DFT results

We ran r2SCAN on intermetallic Y3NiPt2Zn3 [P-62m] and found that its superconducting energy gap is 0.30 meV, its spread in the pairing gap Δ is 20 %, its London penetration depth λL is 62 nm, its superconducting coherence length is 170 nm, its renormalized Sommerfeld coefficient γ0(1 + λep) is 25 mJ/(K² mol of formula units) and its spin-summed density of states at the Fermi energy is 0.73 per eV per atom.